According to r2SCAN meta-GGA, Sr4PBiS (No. 107) has a volume of the unit cell of 496.2 Å³, a number of formula units Z of 2 and a volume per atom of 35.44 Å³.
According to DFT (PBEsol), TaW5Pt2 (P-4m2) has a volume of the unit cell (Z = 1) of 126.0 Å³ and a volume per atom of 15.75 Å³.
At the PET-MAD-S 1.6 (machine-learned potential) level, ordered BaAs0.25P2.75 (No. 1) shows a volume of the unit cell (16 atoms) of 410.2 Å³.
According to DFT (PBEsol), ordered Sc0.625Al0.375N (No. 156) has a volume of the unit cell of 191.7 Å³ and a number of atoms in the cell of 16.
At the r2SCAN-L level, In3GaAs2Sb2 (C2/m) shows a volume of the unit cell of 397.2 Å³ and a number of formula units Z of 2.
According to DFT-LDA, In3GaPSb3 (No. 38) has a volume of the unit cell of 480.0 Å³ and a number of formula units Z of 2.
At the TM level, ilmenite-type LiAsO3 (No. 148) shows a volume of the unit cell (hexagonal axes) of 284.5 Å³, a number of formula units Z of 6 and a volume per atom of 9.484 Å³.
According to r2SCAN meta-GGA, CaZr(BO3)2 (No. 176) has a volume of the unit cell (Z = 2) of 230.0 Å³.
At the DFT (PBEsol) level, TlSbTe2 (No. 166) shows a volume of the unit cell (hexagonal axes, Z = 3) of 388.6 Å³.
At the r2SCAN meta-GGA level, ScTaNb2C4 (No. 10) shows a volume of the unit cell (8 atoms) of 91.12 Å³ and a volume per atom of 11.39 Å³.
According to DFT (PBEsol), La3Hg (I4/mmm) has a volume of the unit cell (Z = 2) of 235.9 Å³ and a volume per atom of 29.49 Å³.
According to r2SCAN0, rock-salt VO (Fm-3m) has a volume of the unit cell of 79.44 Å³ and a number of formula units Z of 4.
At the PBE+D3(BJ) level, Sb2Se3 (Pnma) shows a volume of the unit cell (20 atoms) of 527.3 Å³.
At the r2SCAN+rVV10 level, K6TeCl4 (No. 63) shows a volume of the unit cell of 1479 Å³ and a number of atoms in the cell of 44.
At the r2SCANh level, Mg6Ge9N16 (No. 1) shows a volume of the unit cell (Z = 1) of 367.0 Å³.
At the PET-OMat-S (machine-learned potential) level, ordered CdS0.5Se0.5 (No. 156) shows a volume of the unit cell of 112.0 Å³, a number of atoms in the cell of 4 and a volume per atom of 28.00 Å³.
At the MACE-MPA-0 (machine-learned potential) level, Ni6InGaN (No. 216) shows a volume of the unit cell (36 atoms) of 421.0 Å³.
According to PET-MAD-S 1.6 (machine-learned potential), ordered Sr0.5Ca0.5O (No. 123) has a volume of the unit cell (4 atoms) of 62.65 Å³.
According to r2SCAN-L, Nb4InC2Te (P-6m2) has a volume of the unit cell (8 atoms) of 129.1 Å³ and a volume per atom of 16.14 Å³.
According to r2SCAN meta-GGA, Y2AuAg (No. 225) has a volume of the unit cell (16 atoms) of 373.1 Å³.
At the r2SCANh level, MgMoO3 (No. 2) shows a volume of the unit cell of 103.4 Å³, a number of formula units Z of 2 and a volume per atom of 10.34 Å³.
At the DFT (PBEsol) level, ZnInAl10 (C2/m) shows a volume of the unit cell of 405.3 Å³, a number of atoms in the cell of 24 and a volume per atom of 16.89 Å³.
According to SevenNet-l3i5+D3(BJ) (machine-learned potential), NaBiTi2O6 (P4mm) has a volume of the unit cell of 123.9 Å³ and a number of formula units Z of 1.
At the DFT (PBE) level, Nb2As (No. 194) shows a volume of the unit cell (Z = 2) of 108.5 Å³ and a volume per atom of 18.09 Å³.
At the r2SCAN meta-GGA level, Cs2Cd3S4 (No. 72) shows a volume of the unit cell of 1076 Å³ and a number of atoms in the cell of 36.
At the r2SCAN meta-GGA level, Pd3Te2 (R32) shows a volume of the unit cell (hexagonal axes, Z = 3) of 323.0 Å³.
According to r2SCAN meta-GGA, LuSc3Hf2C4 (No. 5) has a volume of the unit cell (Z = 2) of 313.8 Å³.
At the DFT-LDA level, CaGaBSnO6 (No. 146) shows a volume of the unit cell (hexagonal axes, Z = 3) of 349.8 Å³.
At the CHGNet 0.3.0 (machine-learned potential) level, TaNBr (No. 65) (remark: doubtful: it relaxed to a cell whose proportions differ from the given one's by over 8%) shows a volume of the unit cell (12 atoms) of 215.2 Å³.
At the DFT (PBE) level, FePd (No. 194) shows a volume of the unit cell of 55.67 Å³ and a number of formula units Z of 2.
At the PET-MAD-S 1.6 (machine-learned potential) level, AsSbSTe2 (No. 12) shows a volume of the unit cell (20 atoms) of 585.7 Å³.
At the r2SCANh level, MnP-type NiSi (No. 62) shows a volume of the unit cell (Z = 4) of 94.00 Å³ and a volume per atom of 11.75 Å³.